Calculated properties

formula; space group; theory; result
Ba2PtGa7; P-4m2; r²SCAN; "energy above hull 43 meV/atom; cohesive energy 3.53 eV/atom; states at Fermi level 0.44 per eV per atom; unenhanced Sommerfeld coefficient 10.3 mJ/(mol K²); density 7.22 g/cm³; formation energy with spin-orbit coupling -0.561 eV/atom"
orthorhombic Co3Ta2S8; Pbam; r²SCAN; "energy above hull 72 meV/atom; cohesive energy 4.91 eV/atom; states at Fermi level 0.21 per eV per atom; unenhanced Sommerfeld coefficient 6.4 mJ/(mol K²); density 5.40 g/cm³; formation energy with spin-orbit coupling -0.776 eV/atom"
cubic RuRhCuSi; F-43m; r²SCAN; "energy above hull 77 meV/atom; cohesive energy 5.47 eV/atom; states at Fermi level 1.01 per eV per atom; unenhanced Sommerfeld coefficient 9.52 mJ/(mol K²); density 9.87 g/cm³"
cubic MgRhTe; F-43m; r²SCAN; "energy above hull 107 meV/atom; cohesive energy 3.74 eV/atom; states at Fermi level 0.49 per eV per atom; unenhanced Sommerfeld coefficient 3.48 mJ/(mol K²); density 7.04 g/cm³; formation energy with spin-orbit coupling -0.589 eV/atom"
Cu2AsCl6; C2/c; r2SCAN+U+rVV10; "energy above hull 91 meV/atom; states at Fermi level 0.36 per eV per atom; unenhanced Sommerfeld coefficient 7.56 mJ/(mol K²); density 3.22 g/cm³"
tetragonal Sc5SnGe2; I4/mcm; r²SCAN; "energy above hull 46 meV/atom; cohesive energy 4.71 eV/atom; states at Fermi level 0.74 per eV per atom; unenhanced Sommerfeld coefficient 13.92 mJ/(mol K²); density 4.74 g/cm³; formation energy with spin-orbit coupling -0.818 eV/atom"
triclinic MgPd2Au3; P-1; r²SCAN; "energy above hull 55 meV/atom; cohesive energy 3.71 eV/atom; states at Fermi level 0.31 per eV per atom; unenhanced Sommerfeld coefficient 4.38 mJ/(mol K²); density 13.93 g/cm³; formation energy with spin-orbit coupling -0.352 eV/atom"
tetragonal BaMg2PtIn; I4mm; r²SCAN; "energy above hull 113 meV/atom; cohesive energy 3.27 eV/atom; states at Fermi level 0.68 per eV per atom; unenhanced Sommerfeld coefficient 8.00 mJ/(mol K²); density 6.28 g/cm³; formation energy with spin-orbit coupling -0.546 eV/atom"